Simulation summary

Task: estimate the PBEsol+D3(BJ) result for Cd₂Al₂Se₅ [P-3m1].
Answer: unit cell volume (9 atoms) 207.9 Å³

Q: What does r²SCAN give for Si₂CN₄ [Aea2]?
A: The conventional cell volume is 369.3 Å³ and the number of atoms in the cell is 28.

Task: estimate the r²SCAN+rVV10 result for Sc₂OCl₃ [C2/m].
Answer: cell volume V (24 atoms) 464.6 Å³ and volume per atom 19.36 Å³

Q: What does WC give for WTiAl₁₀ [P312]?
A: The conventional cell volume is 186.7 Å³ and the number of formula units Z is 1.

Task: estimate the r²SCAN result for NaLiSnO₃ [C2].
Answer: cell volume V (24 atoms) 321.1 Å³ and volume per atom 13.38 Å³

Task: estimate the vdW-DF-cx result for Rb2Ge3Te5 [C2/m].
Answer: unit-cell volume (Z = 2) 719.0 Å³ and volume per atom 35.95 Å³

Task: estimate the rev-vdW-DF2 result for PbAs₄Se₇ [P-3m1].
Answer: unit cell volume 286.5 Å³, number of formula units Z 1 and volume per atom 23.87 Å³

Task: estimate the PBE+D3(BJ) result for Tl₂Ga₂Se₃Te [P3m1].
Answer: unit cell volume 229.0 Å³, number of formula units Z 1 and volume per atom 28.63 Å³

Task: estimate the PET-OMAD-S (machine-learned potential) result for delafossite InCuO₂.
Answer: unit cell volume (hexagonal axes) 163.8 Å³ and number of atoms in the cell 12

Task: estimate the rVV10 result for Hf₅SSe₉ [P3m1].
Answer: unit cell volume (15 atoms) 381.9 Å³ and volume per atom 25.46 Å³

Q: What does r²SCAN give for PbCr₂Se₄ [P2/m]?
A: The unit-cell volume (Z = 1) is 169.4 Å³ and the volume per atom is 24.20 Å³.

Task: estimate the GGA-PBEsol result for LuFe₂B₂C [I4/mmm].
Answer: unit cell volume (Z = 2) 125.5 Å³ and volume per atom 10.46 Å³

Task: estimate the r²SCAN result for Ti₅VC₃ [C2/m].
Answer: conventional cell volume (36 atoms) 459.0 Å³ and volume per atom 12.75 Å³

Task: estimate the r²SCAN+rVV10 result for lithium lead triiodide [P2₁/m].
Answer: cell volume 386.1 Å³ and number of atoms in the cell 10

Task: estimate the GGA-PBEsol result for Mg₂Ga₆N [Fm-3m].
Answer: cell volume V (Z = 4) 628.9 Å³

Task: estimate the OFR2 result for cubic BaFeO₃ [Pm-3m].
Answer: unit cell volume (Z = 1) 59.16 Å³ and volume per atom 11.83 Å³